Calculated properties

Nb2MoSe2Te4 (space group P3m1) / LDA / near-Fermi-level density of states (DOS, window half-width ≈ 0.2 eV): 0.806 states/eV per atom
lanthanum manganese americium oxide La<sub>3</sub>Mn<sub>4</sub>AmO<sub>12</sub> (space group Pm) / HSE06 / calculated bandgap energy: 0.23 eV
cobalt ruthenium nickel silicide Co<sub>3</sub>RuNi<sub>4</sub>Si<sub>4</sub> (space group P-1), -2% equibiaxial strain in (100) / r2SCAN / mean atomic volume: 10.7 Å3/atom
VZn<sub>3</sub> intermetallic (space group P6<sub>3</sub>/mmc) / LDA+SOC / magnetization M: 0.17 μB/atom
amorphous Hf<sub>0.74</sub>Ti<sub>0.26</sub>O<sub>2</sub> / r²SCAN with HSE06's shift (remark: a learned potential made the glass) / calculated Tauc gap: 4.228 eV / index of refraction at 633 nm: 2.184
La<sub>3</sub>Pd<sub>2</sub>Al<sub>7</sub> intermetallic (space group R-3m) / r2SCAN / La 5d PDOS per atom integrated over occupied states: 2.3 / band center ε_5d − E<sub>F</sub> of occupied La states: -2.01 eV / La 4f PDOS per atom integrated over occupied states: 0.2 / band center ε_4f − E<sub>F</sub> of occupied La states: -1.44 eV / Pd 4d PDOS per atom integrated over occupied states: 9.3 / band center ε_4d − E<sub>F</sub> of occupied Pd states: -3.58 eV
vanadium disulfide (VS<sub>2</sub>) (space group Fmm2) / r²SCAN+rVV10 / conduction-band mass along the layers: 1.2 m0 / electron DOS mass m<sub>de</sub>: 7.4 m0 / N<sub>c</sub> at 300 K: 5.1e+20 cm^-3 / energy separation to the next conduction band of the same spin: 0.60 eV / effective mass of holes: 1.2 m0 / in-plane hole mass: 1.7 m0
copper niobium fluoride CuNbF<sub>6</sub> (space group R-3) / r2SCAN / calculated direct band gap: 0.94 eV
Mg2RhAl4Ge2 (space group C2/m), neutral Ge vacancy, 36-atom cell, from the pure elements / HSE06 (remark: doubtful: it includes the strain energy of another functional's geometry) / E<sub>f</sub>: 1.75 eV
KTlPb2Cl6 (space group R3), +3% biaxial strain in the (10-10) plane, other dimensions held / r2SCAN / lowest optical-branch frequency at the BZ center (negative for an imaginary mode): 33.53 cm^-1 / mean high-frequency relative permittivity: 3.365 / direction-averaged n(0): 1.835
BaCa6O(PO4)4 (space group R-3m), (01-12) surface, ending in 2 O over Ca, from the bulk band edges / r2SCAN / surface ionization potential (IP): 5.15 eV
rubidium magnesium phosphide RbMgP (space group P4/nmm) / PET-OMat-S (machine-learned potential) / enthalpy of formation: -0.63 eV per atom